Computed values

Crystal; Symmetry; System; Theory; Remark; Result
CuSbS2(001) on top of SiS2(010); -; -; r2SCAN+rVV10; -; "ideal work of separation 0.23 J/m^2; shortest interatomic distance across the interface 2.48 Å; interfacial dipole shift 0.39 eV"
sinoite (disilicon dinitride oxide); -; C-C pair (C_N–C_N); r²SCAN; -; minimum energy found with respect to the nearest pair for charge -2 and defect–defect distance 3.88 Å -0.42 eV
Ta5W4Pt (101); P4/mmm; 12.7 Å film; HSE; doubtful: it includes the strain energy of another functional's geometry; surface formation energy 3.4 J/m^2
Y2PdGe; P21/m; -; r²SCAN; -; volume per atom 23 Å3/atom
Y3MnGaS7; P63; -; r²SCAN; -; "maximum sphere-projected spin moment 4.18 μB; average spin splitting within 1 eV below the valence band maximum 0.015 eV; average spin splitting within 1 eV above the conduction band minimum 0.022 eV; altermagnetic stabilisation energy, min E_other − min EAM 0.1 meV per magnetic atom"
TaMoS3Te; P3m1; -; rVV10; -; min. optical phonon freq. at Γ (imag. as negative) 23.03 cm⁻¹
Sn3SbSe6; P21/m; -; r2SCAN+rVV10; -; "modulus of rigidity 13.0 GPa; Young's modulus 34.2 GPa; Poisson's ratio (μ) 0.32; volumetric mass density 5.83 g/cm³; bulk modulus of elasticity 29.4 GPa; universal elastic anisotropy index 4.2"
Ag2HgSnSe2S2; C2; conduction electrons; HSE06+SOC; -; "thermoelectric power at 600 K and a carrier density of 1e+18 cm⁻³ -309 μV/K; thermoelectric power at 600 K and a carrier density of 1e+19 cm⁻³ -138 μV/K; thermoelectric power at 600 K and a carrier density of 1e+20 cm⁻³ -47 μV/K"